Calculations on Sn4Pt (No. 125) with PBEsol yield a unit cell volume (10 atoms) of 233.8 Å³.

With r²SCAN+rVV10, we obtain for SnNa2O3 (No. 12) a unit cell volume of 284.4 Å³ and a number of atoms in the cell of 24.

Calculations on V4NbTa (No. 216) with PBEsol yield a unit cell volume of 351.9 Å³ and a number of atoms in the cell of 24.

With r²SCAN+rVV10, we obtain for Bi2K4O5 (No. 2) a unit cell volume of 442.0 Å³ and a number of atoms in the cell of 22.